DFT results

We ran r2SCAN+rVV10 on Pd(111)/orthorhombic perovskite-type LaGaO₃(120) (remark: this method failed a lab check: a work of adhesion's change between two substrates) and found that its work of separation is 1.40 J/m², its work of adhesion (at most twice the metal's surface energy) is 1.40 J/m² and its contact angle is 105 degrees.
We ran r2SCAN+rVV10 on Ru(0001)/tugarinovite-type MoO₂(1̄01) and found that its work of separation is 2.24 J/m², its work of adhesion (at most twice the metal's surface energy) is 2.24 J/m², its contact angle is 108 degrees and its spacing is 1.60 Å.